Calculated properties

Calculations on Mg6Pd3Ga (Cmc21) with r2SCAN yield an energy above the hull (EAH) of 62 meV/atom, a cohesive energy per atom of 3.01 eV per atom, a density of states at the Fermi level of 0.29 per eV per atom, a bare electronic specific heat coefficient γ of 6.8 mJ/(mol K²) and a ρ of 4.96 g cm⁻³.
Calculations on hexagonal Ba3RhN3 (#176) with r2SCAN yield an energy above the hull (EAH) of 82 meV/atom, a cohesive energy per atom of 4.25 eV per atom, a density of states at the Fermi level of 0.48 per eV per atom, a bare electronic specific heat coefficient γ of 7.84 mJ/(mol K²) and a ρ of 5.84 g cm⁻³.
With r2SCAN, we obtain for monoclinic Pt3Bi2S2 (#12) an energy above the hull (EAH) of 68 meV/atom, a cohesive energy per atom of 4.29 eV per atom, a density of states at the Fermi level of 0.23 per eV per atom, a bare electronic specific heat coefficient γ of 3.85 mJ/(mol K²), a ρ of 11.41 g cm⁻³ and a SOC-corrected formation energy of -0.294 eV per atom.
With PBEsol+DMFT, we obtain for rhombohedral WPd2Cd (#166) a Sommerfeld coefficient of 5.888 mJ/(mol K²).
Calculations on orthorhombic LaPd2CuGa2 (#65) with r2SCAN yield an energy above the hull (EAH) of 65 meV/atom, a cohesive energy per atom of 4.28 eV per atom, a density of states at the Fermi level of 0.64 per eV per atom, a bare electronic specific heat coefficient γ of 9.00 mJ/(mol K²) and a ρ of 8.64 g cm⁻³.
With r2SCAN, we obtain for monoclinic Mo2Zn2Al7 (#12) an energy above the hull (EAH) of 79 meV/atom, a cohesive energy per atom of 3.76 eV per atom, a density of states at the Fermi level of 0.37 per eV per atom, a bare electronic specific heat coefficient γ of 9.5 mJ/(mol K²) and a ρ of 4.93 g cm⁻³.
With r2SCAN, harmonic, we obtain for ilmenite-type MgGeO3 (R-3) a r2SCAN ratio of the top to the bottom of the first phonon gap (1 if gapless) of 1, a ZPVE (r²SCAN) of 79.5 meV/atom and a DFT (r2SCAN) vibrational entropy at T = 298 K of 69.0 J/(mol K). In experiments on MgGeO3 (phase not stated), the standard entropy is 70.5 J/(mol K) (298 K).
With r2SCAN, harmonic, we obtain for orthorhombic Sr2RhO3 (#71) a max. imag. phonon freq. (r2SCAN, listed as negative, 0 if none) of 0 1/cm, a highest phonon frequency calculated with r2SCAN of 776 1/cm, a ⟨ωph⟩ (r2SCAN) of 267 1/cm, a r2SCAN ratio of the top to the bottom of the first phonon gap (1 if gapless) of 1.06, a ZPVE (r²SCAN) of 49.6 meV/atom and a DFT (r2SCAN) vibrational entropy at T = 298 K of 150.0 J/(mol K).
Calculations on Ga4TiO8 (C2/m) with r2SCAN yield a vibrational entropy at 50 K of 9 J/(mol K), a vibrational entropy at 100 K of 46 J/(mol K), a vibrational entropy at 200 K of 136 J/(mol K), a vibrational entropy at 298 K of 221 J/(mol K), a vibrational entropy at 600 K of 411 J/(mol K) and a vibrational entropy at 1000 K of 567 J/(mol K).
With PBEsol+DMFT, we obtain for the (010) orthorhombic ordered Zr0.5Ti0.5PtSi surface (#26) (14.9 Å thin film) a Sommerfeld coefficient of 4.593 mJ/(mol K²).
Calculations on monoclinic Ca3Mg2Sn4 (#12) with r2SCAN yield an energy above the hull (EAH) of 43 meV/atom, a cohesive energy per atom of 3.10 eV per atom, a density of states at the Fermi level of 0.21 per eV per atom, a bare electronic specific heat coefficient γ of 4.41 mJ/(mol K²), a ρ of 4.22 g cm⁻³ and a SOC-corrected formation energy of -0.574 eV per atom.
With r2SCAN+U, we obtain for triclinic Mn2CrV3(PO4)6 (#1) a Cv (T = 50 K) of 79 J/(mol K), a Cv (T = 100 K) of 227 J/(mol K), a Cv (T = 200 K) of 450 J/(mol K), a Cv (T = 298 K) of 587 J/(mol K), a Cv (T = 600 K) of 778 J/(mol K) and a Cv (T = 1000 K) of 850 J/(mol K).
With PBEsol+DMFT, we obtain for tetragonal Co3CuAl2 (#99) a Sommerfeld coefficient of 41.268 mJ/(mol K²).
Calculations on triclinic BeB2O4 (#2) with r2SCAN, quasi-harmonic to first order, at constant pressure, with the electrons' part, if any yield a constant-pressure heat capacity Cp at 300 K computed with the r2SCAN functional of 80.5 J/(mol K).
With r2SCAN, we obtain for SmRu2CP (Cmcm) an energy above the hull (EAH) of 0.0 meV/atom, a density of states at the Fermi level of 0.30 per eV per atom, a bare electronic specific heat coefficient γ of 3.60 mJ/(mol K²) and a ρ of 8.82 g cm⁻³.
Calculations on Co6BeSi12 (C2/m) (element: Be) with r2SCAN, harmonic yield a r2SCAN ratio of the top to the bottom of the first phonon gap (1 if gapless) of 1.02, a ZPVE (r²SCAN) of 55.7 meV/atom, a DFT (r2SCAN) vibrational entropy at T = 298 K of 378 J/(mol K), an average vibrational frequency of Be (r2SCAN) of 311 1/cm, a beryllium mean force constant ⟨F⟩ calculated with r2SCAN of 59 N/m and an RMS displacement of Be along one axis at 0 K (r2SCAN) of 0.0879 Å.